Calculated properties

tetragonal Sr₂Au₄Ga₃Sb (P4̄m2, tetragonal) was studied in r²SCAN, where its unit cell volume (Z = 1) equals 225.1 Å³.
Within WC, trigonal LiLaS₂ (P3̄m1, trigonal) is found to have a unit cell volume (Z = 1) of 93.61 Å³.
Cu3InC (Pm-3m) was studied in WC, where its cell volume V equals 63.66 Å³ and its number of formula units Z equals 1.
Within vdW-DF3-opt2, rhombohedral bismuth selenide is found to have a unit-cell volume (hexagonal axes) of 431.1 Å³ and a number of formula units Z of 3.
orthorhombic CsTbCdSe₃ (Cmcm, orthorhombic) was studied in BEEF-vdW, where its volume of the unit cell equals 805.7 Å³, its number of atoms in the cell equals 24 and its volume per atom equals 33.57 Å³.
Within HSE06, orthorhombic Fe₆In₂SnPb₃ (Imm2, orthorhombic) (remark: not the ground state) is found to have a volume of the unit cell (24 atoms) of 493.0 Å³ and a volume per atom of 20.54 Å³.
In2Ga3N5 (P3m1) was studied in r²SCAN, where its unit cell volume equals 260.4 Å³ and its number of formula units Z equals 2.
rhombohedral UO₂F₂ (uranyl fluoride) (R3̄m, rhombohedral) was studied in r2SCAN+rVV10, where its unit-cell volume (hexagonal axes) equals 229.9 Å³ and its number of atoms in the cell equals 15.
Within PBE, tetragonal Ru₃Ag (P4/mmm, tetragonal) is found to have a volume of the conventional unit cell of 58.78 Å³, a number of atoms in the cell of 4 and a volume per atom of 14.70 Å³.
Within PET-MAD-S 1.6+D3(BJ) (machine-learned potential), rhombohedral ScBi₂SbTe₆ (R3m, rhombohedral) is found to have a conventional cell volume (hexagonal axes, 30 atoms) of 990.0 Å³ and a volume per atom of 33.00 Å³.
Within AM05, monoclinic CsAlS₂ (C2/c, monoclinic) is found to have a volume of the conventional unit cell (Z = 4) of 508.2 Å³.
Within r²SCAN, TiRuPtSn (Imm2) is found to have a cell volume of 127.0 Å³ and a number of formula units Z of 2.
Within AM05, rhombohedral SrCaPt₃Zn (R3m, rhombohedral) is found to have a unit-cell volume (hexagonal axes, 18 atoms) of 336.3 Å³.
trigonal Lu₈Zr₇N₆ (P3̄1m, trigonal) was studied in r²SCAN, where its unit cell volume equals 385.4 Å³, its number of atoms in the cell equals 21 and its volume per atom equals 18.35 Å³.
Within HSE06, cubic LaAc₃Al₄O₁₂ (Im3̄m, cubic) is found to have a volume of the conventional unit cell of 450.0 Å³ and a number of formula units Z of 2.
Within optB86b-vdW, orthorhombic K₂LiBi (Cmcm, orthorhombic) is found to have a unit cell volume (16 atoms) of 584.0 Å³.
Within LDA, HfCo2 (Fd-3m) is found to have a unit cell volume (Z = 8) of 300.4 Å³ and a volume per atom of 12.52 Å³.
Within HISS, NiZrF6 (R-3) is found to have a volume of the unit cell (hexagonal axes, Z = 3) of 383.3 Å³ and a volume per atom of 15.97 Å³.
tetragonal K₂LiScBr₆ (I4/m, tetragonal) was studied in r²SCAN, where its volume of the conventional unit cell (Z = 2) equals 592.1 Å³ and its volume per atom equals 29.61 Å³.
Within optB88-vdW, ZnSnAsSb (R3m) is found to have a unit-cell volume (hexagonal axes) of 350.2 Å³ and a number of atoms in the cell of 12.
A15 Mo3Ge (Pm-3n) was studied in PBEsol, where its conventional cell volume equals 118.4 Å³, its number of atoms in the cell equals 8 and its volume per atom equals 14.80 Å³.
chalcopyrite copper aluminum disulfide (I4̄2d, tetragonal) was studied in optB86b-vdW, where its volume of the unit cell (Z = 4) equals 295.7 Å³.
rhombohedral Au₂AgSn₄ (R3̄m, rhombohedral) was studied in HSE06, where its unit cell volume (hexagonal axes) equals 505.3 Å³, its number of atoms in the cell equals 21 and its volume per atom equals 24.06 Å³.
Within PBE, cubic NaBF₄ (sodium tetrafluoroborate) (F4̄3m, cubic) is found to have a unit-cell volume of 365.8 Å³ and a number of atoms in the cell of 24.
C14 Laves phase BaMg₂ was studied in LDA, where its conventional cell volume equals 371.1 Å³ and its number of formula units Z equals 4.
orthorhombic KCuO (Cmcm, orthorhombic) was studied in PBEsol, where its unit cell volume equals 252.5 Å³ and its number of formula units Z equals 4.
Within PBEsol, tetragonal Cs₂GeCl₃Br (I4mm, tetragonal) is found to have a cell volume (14 atoms) of 474.3 Å³.
Within PBEsol, Ag2Al2SSe3 (C2) is found to have a unit cell volume (16 atoms) of 369.5 Å³ and a volume per atom of 23.10 Å³.
orthorhombic LaPdZn₂Si (Imm2, orthorhombic) was studied in PBEsol, where its volume of the conventional unit cell (10 atoms) equals 183.0 Å³.
tetragonal In₆As₅Sb (P4̄m2, tetragonal) was studied in r²SCAN, where its unit cell volume (Z = 1) equals 355.0 Å³.
Within PBE, orthorhombic DyCoSn (Pnma, orthorhombic) is found to have a unit-cell volume (12 atoms) of 244.3 Å³ and a volume per atom of 20.36 Å³.
trigonal LaYSn₂Sb₂O₁₂ (P31m, trigonal) was studied in SevenNet-0 (machine-learned potential), where its volume of the conventional unit cell equals 258.7 Å³ and its number of atoms in the cell equals 18.